compound; space group; method; result
Y₄N₃F; Cmmm, No. 65; r2SCAN meta-GGA; "G 97.3 GPa; Young's modulus E 238 GPa; Poisson's ratio (μ) 0.22; calculated density 5.89 g/cm3; bulk modulus B 144 GPa; universal anisotropic index 0.09"
SrCrF₄; I4/mcm, No. 140; r2SCAN+U; "G 30 GPa; Young's modulus E 79 GPa"